Computed values

Task: estimate the r2SCAN result for orthorhombic YbRhB4 (space group Pbam, orthorhombic).
Answer: B 2p orbital occupancy per atom 2.4 and barycentre of the filled part of the B 2p band referenced to the Fermi energy -4.68 eV

Q: What does r2SCAN give for hexagonal CeNi2Al3 (space group P6/mmm, hexagonal)?
A: The Al 3p orbital occupancy per atom is 2.3 and the barycentre of the filled part of the Al 3p band referenced to the Fermi energy is -3.19 eV.

Task: estimate the r2SCAN result for Y2Si3 (space group Cmcm).
Answer: Y 4d orbital occupancy per atom 2.3, barycentre of the filled part of the Y 4d band referenced to the Fermi energy -2.50 eV, Si 3p orbital occupancy per atom 2.9 and barycentre of the filled part of the Si 3p band referenced to the Fermi energy -4.05 eV

Q: What does r2SCAN give for LaBS3O12 (space group C2/c)?
A: The La 5d orbital occupancy per atom is 1.0, the La 5d-band center vs. VBM (occupied states) is -4.53 eV, the La 4f orbital occupancy per atom is 0.2, the La 4f-band center vs. VBM (occupied states) is -2.80 eV, the B 2p orbital occupancy per atom is 1.1 and the B 2p-band center vs. VBM (occupied states) is -7.82 eV.